First-principles data

compound	space group	case	method	remark	result
Nb3Pd	Cmmm	-	WC	-	Fermi velocity averaged over the Fermi surface 4.486 10⁵ m/s; isotropically averaged Drude plasma energy 5.956 eV; ρ0λ averaged over transport directions 7.876 10⁻¹⁶ Ω m²
Co3S4	Fd-3m	(311) surface, ending in Co over 3 S, from the bulk band edges	DFT-r2SCAN	-	surface ionisation energy 5.51 eV
AlGa3N4 (010) [wurtzite (11-20)] with a TiAlN2 (001) [rock salt (100)] overlayer	-	-	r2SCAN+rVV10	-	shortest interatomic distance across the interface 1.89 Å; interfacial dipole -0.90 eV
amorphous Zn64In22Zr14 oxide	-	-	r2SCAN+rVV10	a learned potential made the glass	mass density ρm 5.937 g/cm³; Young's modulus (Y) 104.117 GPa; ⟨CN_cation⟩ 4.822; bond length averaged over all bonds 2.058 Å; energy of formation -1.971 eV atom⁻¹